C17H18O2 [P21]
functional: r2SCAN+rVV10
stiffness matrix element C44: 3.2 GPa
stiffness matrix element C55: 5.4 GPa
stiffness matrix element C66: 9.2 GPa
stiffness matrix element C15: 0.4 GPa
stiffness matrix element C25: 1.5 GPa
stiffness matrix element C35: -3.2 GPa

RuLaGe₃ [I4mm]
functional: DFT (r2SCAN)
stiffness matrix element C11: 186 GPa
stiffness matrix element C12: 58.1 GPa
stiffness matrix element C13: 72.2 GPa
stiffness matrix element C33: 168 GPa
stiffness matrix element C44: 48.6 GPa
stiffness matrix element C66: 54.2 GPa

Al₄CoB₂O₁₀ [P2₁/c]
functional: r2SCAN+U
stiffness matrix element C44: 138 GPa
stiffness matrix element C55: 138 GPa
stiffness matrix element C66: 149 GPa
stiffness matrix element C15: 6.1 GPa
stiffness matrix element C25: -8.1 GPa
stiffness matrix element C35: -13.7 GPa

Rh₅Eu₂B₄ [Fmmm]
functional: DFT (r2SCAN)
stiffness matrix element C11: 353 GPa
stiffness matrix element C12: 93.8 GPa
stiffness matrix element C13: 95.7 GPa
stiffness matrix element C22: 263 GPa
stiffness matrix element C23: 122 GPa
stiffness matrix element C33: 356 GPa

TiNi4Ga [C2/m]
functional: DFT (r2SCAN)
stiffness matrix element C11: 281 GPa
stiffness matrix element C12: 179 GPa
stiffness matrix element C13: 118 GPa
stiffness matrix element C22: 242 GPa
stiffness matrix element C23: 166 GPa
stiffness matrix element C33: 294 GPa

BaCoN3 [C2/m]
functional: DFT (r2SCAN)
stiffness matrix element C46: -0.5 GPa

C₂₀H₃₀Cl₂O₂P₂Pt [P-1]
functional: r2SCAN+rVV10
stiffness matrix element C11: 12.9 GPa
stiffness matrix element C12: 9.4 GPa
stiffness matrix element C13: 5.2 GPa
stiffness matrix element C22: 20.2 GPa
stiffness matrix element C23: 4.3 GPa
stiffness matrix element C33: 30.8 GPa

Bi2Te3 [C2/m]
functional: r2SCAN+rVV10
remark: elastically unstable
stiffness matrix element C44: 22.3 GPa
stiffness matrix element C55: 17.5 GPa
stiffness matrix element C66: 2.9 GPa
stiffness matrix element C15: -3.4 GPa
stiffness matrix element C25: 13.1 GPa
stiffness matrix element C35: 4.9 GPa

NbTa₅C₄ [C2/m]
functional: DFT (r2SCAN)
stiffness matrix element C11: 521 GPa
stiffness matrix element C12: 136 GPa
stiffness matrix element C13: 165 GPa
stiffness matrix element C22: 529 GPa
stiffness matrix element C23: 173 GPa
stiffness matrix element C33: 461 GPa

AgBaSbSe₃ [P2₁/m]
functional: r2SCAN+rVV10
stiffness matrix element C44: 18.6 GPa
stiffness matrix element C55: 14.5 GPa
stiffness matrix element C66: 39.7 GPa
stiffness matrix element C15: -10.6 GPa
stiffness matrix element C25: -1.9 GPa
stiffness matrix element C35: 0.0 GPa

C₁₂H₁₅NO₅ [P2₁]
functional: r2SCAN+rVV10
stiffness matrix element C44: 3.4 GPa
stiffness matrix element C55: 12.0 GPa
stiffness matrix element C66: 0.9 GPa
stiffness matrix element C15: 1.4 GPa
stiffness matrix element C25: -2.4 GPa
stiffness matrix element C35: 1.2 GPa

olivine-type EuNaGeO₄
functional: DFT (r2SCAN)
stiffness matrix element C11: 141 GPa
stiffness matrix element C12: 68.5 GPa
stiffness matrix element C13: 60.8 GPa
stiffness matrix element C22: 140 GPa
stiffness matrix element C23: 58.7 GPa
stiffness matrix element C33: 140 GPa

TiMgTeO₆ [P-31c]
functional: DFT (r2SCAN)
stiffness matrix element C11: 290 GPa
stiffness matrix element C12: 133 GPa
stiffness matrix element C13: 60.8 GPa
stiffness matrix element C33: 162 GPa
stiffness matrix element C44: 54.3 GPa
stiffness matrix element C15: -5.6 GPa

AlPd₃Mg₃ [R-3m]
functional: DFT (r2SCAN)
stiffness matrix element C11: 159 GPa
stiffness matrix element C12: 81.1 GPa
stiffness matrix element C13: 62.8 GPa
stiffness matrix element C33: 148 GPa
stiffness matrix element C44: 26.2 GPa
stiffness matrix element C14: 16.1 GPa

Ba4Pd2Au [I-42d]
functional: DFT (r2SCAN)
stiffness matrix element C11: 48.8 GPa
stiffness matrix element C12: 14.2 GPa
stiffness matrix element C13: 15.1 GPa
stiffness matrix element C33: 49.0 GPa
stiffness matrix element C44: 7.7 GPa
stiffness matrix element C66: 6.6 GPa

C₈H₁₈Cl₂Cu₂S₂ [P2₁/c]
functional: r2SCAN+rVV10
stiffness matrix element C44: 14.7 GPa
stiffness matrix element C55: 15.5 GPa
stiffness matrix element C66: 12.6 GPa
stiffness matrix element C15: -0.5 GPa
stiffness matrix element C25: 8.3 GPa
stiffness matrix element C35: -2.9 GPa